Calculated properties

α-VIr (Cmmm), -1.2% uniaxial strain along [010]; DFT-r2SCAN; distance from Ir to its farthest first-shell neighbor 2.923 Å; average strain perpendicular to the loading direction 0.396 %